Simulation summary

Calculations on C4H10CaN2O5 [P-1] with r²SCAN+rVV10 yield a hole mass m_h at 17 degrees from [10−1] of 3.2 mₑ, a hole mass m_h at 10 degrees from [110] of 3.8 mₑ and a hole mass m_h at 22 degrees from [1−11] of 11 mₑ. With r2SCAN meta-GGA, we obtain for AgMgGaF6 [P-31c, #163] a m_h* (ab plane) of 7.6 mₑ and a hole effective mass along the c axis of 4.3 mₑ. With r²SCAN+rVV10, we obtain for C3H10CdCl3N [Pnma] a m_h* along b of 5.0 mₑ, a hole effective mass along [100] of 6.5 mₑ and a hole effective mass along the c axis of 12 mₑ. With r2SCAN meta-GGA, we obtain for InBF4 [Pnma, #62] a hole effective mass along [100] of 5.2 mₑ, a m_h* along b of 8.7 mₑ and a hole effective mass along the c axis of 17 mₑ. Calculations on Ag2SiS3 [C2/c, #15] with r2SCAN meta-GGA yield a hole effective mass at 5° from the normal to the ab plane of 0.81 mₑ, a m_h* along b of 1.4 mₑ and a m* of holes at 5° from the a-axis of 3.6 mₑ. With r2SCAN meta-GGA, we obtain for Cu4SnP10 [R3m] a m_h* (ab plane) of 0.57 mₑ and a hole effective mass along the c axis of 0.61 mₑ. Calculations on C9H13Cl2N3O4PtS [P-1] with r²SCAN+rVV10 yield a hole mass m_h at 12° off the b-axis of 7.1 mₑ and a valence-band hole effective mass at an angle of 16° to the reciprocal axis a* of 20 mₑ. Calculations on LiNp2MoO8 [Cmmm, #65] with r2SCAN meta-GGA yield a m_h* along b of 5.1 mₑ, a hole effective mass along the c axis of 8.8 mₑ and a hole effective mass along [100] of 49 mₑ. Calculations on Ag2ScInO4 [P-3m1, #164] with r2SCAN meta-GGA yield a m_h* (ab plane) of 1.0 mₑ and a hole effective mass along the c axis of 1.6 mₑ. Calculations on hexagonal Ga2S3 [P6_1, #169] with r2SCAN meta-GGA yield a m_h* (ab plane) of 7.4 mₑ and a hole effective mass along the c axis of 0.63 mₑ. Calculations on PbAs2O6 [P6_3/mcm, #193] with r2SCAN meta-GGA yield a m_h* (ab plane) of 0.99 mₑ and a hole effective mass along the c axis of 0.44 mₑ. With r²SCAN+rVV10, we obtain for C38H34N6 [P-1, #2] a hole mass m_h at 18 degrees from [01−1] of 0.61 mₑ and a hole mass m_h at 18 degrees from [1−10] of 21 mₑ. With r2SCAN meta-GGA, we obtain for BiScO3 [Pnma, #62] a m_h* along b of 1.0 mₑ, a hole effective mass along [100] of 3.1 mₑ and a hole effective mass along the c axis of 4.0 mₑ. With r²SCAN+rVV10, we obtain for Cs3NdPm2S6 [C2/m, #12] a m_h* along b of 0.77 mₑ, a hole effective mass along [100] of 0.78 mₑ and an effective mass of holes along c* of 4.1 mₑ. With r2SCAN meta-GGA, we obtain for Rb2O2 [Immm] a m_h* along b of 2.2 mₑ, a hole effective mass along the c axis of 3.2 mₑ and a hole effective mass along [100] of 4.1 mₑ. With r²SCAN+rVV10, we obtain for CdZnTe2 [I-42d, #122] a m_h* (ab plane) of 0.54 mₑ and a hole effective mass along the c axis of 0.53 mₑ. With r2SCAN meta-GGA, we obtain for ErMoO4F [P2_1/c, #14] a hole mass m_h at 20 degrees from [101] of 2.1 mₑ, a m_h* along b of 2.7 mₑ and a hole mass m_h at 5 degrees from [10−1] of 22 mₑ. Calculations on LiGaZrCl6 [P-31c, #163] with r²SCAN+rVV10 yield a m_h* (ab plane) of 0.85 mₑ and a hole effective mass along the c axis of 0.74 mₑ. With r²SCAN+rVV10, we obtain for Bi3AsS3 [P2_1/m, #11] a m_h* along b of 0.091 mₑ, a hole effective mass along [100] of 0.17 mₑ and an effective mass of holes along c* of 1.1 mₑ. With r2SCAN meta-GGA, we obtain for KSrVO4 [P212121] a hole effective mass along the c axis of 2.0 mₑ, a hole effective mass along [100] of 2.4 mₑ and a m_h* along b of 13 mₑ. Calculations on LiTlZnTe2 [C2/m, #12] with r²SCAN+rVV10 yield a hole effective mass at 10° from the normal to the ab plane of 0.53 mₑ, a m_h* along b of 0.90 mₑ and a m* of holes at 10° from the a-axis of 1.9 mₑ. With r²SCAN+U+rVV10, we obtain for NaV5Br12 [P1, #1] a hole mass m_h at 8 degrees from [110] of 10 mₑ and a hole mass m_h at 8 degrees from [1−10] of 12 mₑ. Calculations on Na2CaMnF6 [R3, #146] with r²SCAN+U yield a m_h* (ab plane) of 29 mₑ and a hole effective mass along the c axis of 25 mₑ. With r2SCAN meta-GGA, we obtain for K5NbO5 [C2/c, #15] a hole mass m_h at 15 degrees from [10−1] of 8.2 mₑ. Calculations on KLi6WO6 [R-3m, #166] with r²SCAN+U yield a m_h* (ab plane) of 13 mₑ and a hole effective mass along the c axis of 23 mₑ. Calculations on CsKTlCl3 [P2_1/m, #11] with r²SCAN+rVV10 yield a m_h* along b of 6.8 mₑ, a hole mass m_h at 2 degrees from [10−1] of 7.0 mₑ and a hole mass m_h at 25 degrees from [101] of 14 mₑ. Calculations on KGdTe2 [R-3m, #166] with r²SCAN+rVV10 yield a m_h* (ab plane) of 0.44 mₑ and a hole effective mass along the c axis of 2.4 mₑ. Calculations on Ca3RhO6 [R-3] with r2SCAN meta-GGA yield a m_h* (ab plane) of 6.9 mₑ and a hole effective mass along the c axis of 6.7 mₑ. With r2SCAN meta-GGA, we obtain for BaZrTeO6 [P-31c, #163] a m_h* (ab plane) of 3.4 mₑ and a hole effective mass along the c axis of 3.5 mₑ. With r²SCAN+rVV10, we obtain for Cs2Ag2UTe4 [C2/m, #12] a m_h* along b of 0.35 mₑ, a m* of holes at 3° from the a-axis of 2.4 mₑ and a hole effective mass at 3° from the normal to the ab plane of 29 mₑ. With r2SCAN meta-GGA, we obtain for Pb2ZrF8 [Pnma, #62] a m_h* along b of 2.6 mₑ, a hole effective mass along the c axis of 3.1 mₑ and a hole effective mass along [100] of 14 mₑ. Calculations on KZnVCl6 [C2/c] with r²SCAN+U+rVV10 yield a m_h* along b of 7.5 mₑ and a hole effective mass along [100] of 22 mₑ.